First-principles data

When the interface between Sr(111) and HfC(110) (rock salt structure) is calculated with r²SCAN+rVV10, the equilibrium interfacial distance d<sub>0</sub> is 2.02 Å. We ran r²SCAN+rVV10 on the interface between Zr(0001) and Sr-ended SrHfO<sub>3</sub>(010) (orthorhombic perovskite structure) and found that its equilibrium interfacial distance d<sub>0</sub> is 2.54 Å. We ran r²SCAN+rVV10 on Pt3Sn(111) on TiO2(110) (rutile structure) and found that its equilibrium interfacial distance d<sub>0</sub> is 2.06 Å. We ran r²SCAN+rVV10 on Os(0001) on ZrO2(111) (baddeleyite structure) and found that its equilibrium interfacial distance d<sub>0</sub> is 1.74 Å. When Ru(0001) on HfSiO4(100) (zircon structure) is calculated with r²SCAN+rVV10, the equilibrium interfacial distance d<sub>0</sub> is 1.96 Å. We ran r²SCAN+rVV10 on Pt(001) on ZnO(10−10) (wurtzite structure) and found that its equilibrium interfacial distance d<sub>0</sub> is 1.96 Å. We ran r²SCAN+rVV10 on RuAl(110) on LaOBr(001) (matlockite structure) and found that its equilibrium interfacial distance d<sub>0</sub> is 2.73 Å. When the interface between Fe(110) and TiO2-ended SrTiO<sub>3</sub>(001) (cubic perovskite structure) is calculated with r²SCAN+rVV10, the equilibrium interfacial distance d<sub>0</sub> is 2.01 Å. We ran r²SCAN+rVV10 on the interface between Nb(110) and TiC(110) (rock salt structure) and found that its equilibrium interfacial distance d<sub>0</sub> is 1.23 Å. When the interface between Ti(0001) and LaScO<sub>3</sub>(100) (orthorhombic perovskite structure) is calculated with r²SCAN+rVV10, the equilibrium interfacial distance d<sub>0</sub> is 1.23 Å. We ran r²SCAN+rVV10 on Cr(110) on GaN(10−10) (wurtzite structure) and found that its equilibrium interfacial distance d<sub>0</sub> is 1.95 Å. When the interface between Ag(001) and ZnO(11−20) (wurtzite structure) is calculated with r²SCAN+rVV10, the equilibrium interfacial distance d<sub>0</sub> is 2.24 Å.